Calculations on AlCrO3 [R-3] with r²SCAN+U yield a cell volume (hexagonal axes, Z = 6) of 273.6 Å³.
With DFT (r2SCAN), we obtain for Ir2CoNi5Si8 [Pm] a volume of the conventional unit cell of 200.7 Å³, a number of atoms in the cell of 16 and a volume per atom of 12.54 Å³.
With DFT (PBEsol), we obtain for aluminum indium oxide (AlInO3) [R3c, #161] a volume of the conventional unit cell (hexagonal axes) of 305.3 Å³ and a number of atoms in the cell of 30.
With SevenNet-0 (machine-learned potential), we obtain for rubidium lead oxide (Rb2PbO3) [Cmcm, #63] a unit cell volume of 514.4 Å³, a number of formula units Z of 4 and a volume per atom of 21.43 Å³.
With DFT (r2SCAN), we obtain for SrBe3O4 [P-62c] a unit cell volume of 162.6 Å³, a number of formula units Z of 2 and a volume per atom of 10.16 Å³.
Calculations on ZnSe2O5 [C2/c, #15] with DFT (r2SCAN) yield a unit cell volume of 429.1 Å³ and a number of formula units Z of 4.
Calculations on TiSi3O8 [R3m, #160] with PBEsol+U yield a conventional cell volume (hexagonal axes, 36 atoms) of 688.5 Å³.
With SevenNet-l3i5+D3(BJ) (machine-learned potential), we obtain for InSbTe3 [Cmc21] a cell volume V of 631.3 Å³ and a number of formula units Z of 4.
Calculations on Sn2SSe [R-3m, #166] with DFT (PBE) yield a unit-cell volume (hexagonal axes) of 320.6 Å³ and a number of formula units Z of 3.
Calculations on rhombohedral Bi2Se3 [R-3m] with PBE+D3(BJ) yield a conventional cell volume (hexagonal axes, 15 atoms) of 422.9 Å³.
With vdW-DF2, we obtain for MgLi2Cl2Br2 [Cmmm, #65] a conventional cell volume of 315.6 Å³, a number of formula units Z of 2 and a volume per atom of 22.55 Å³.
With DFT (PBEsol), we obtain for the Mg-Hf-Ti-Rh compound Mg4Hf3TiRh8 [Pm-3m, #221] a unit-cell volume of 244.6 Å³ and a number of formula units Z of 1.